Calculated properties

Within GGA-PBEsol, δ-AuSn (P63/mmc) is found to have a volume of the conventional unit cell of 90.10 Å³ and a number of formula units Z of 2.
sulvanite-type TaCu3Se4 was studied in HSE, where its volume of the unit cell equals 190.0 Å³ and its number of atoms in the cell equals 8.
L12 AuAg3 was studied in PET-OMAD-S (machine-learned potential), where its unit-cell volume (Z = 1) equals 66.59 Å³.
Ru2Sr3S7 (#139) was studied in MACE-MPA-0 (machine-learned potential), where its unit cell volume (Z = 2) equals 521.6 Å³ and its volume per atom equals 21.73 Å³.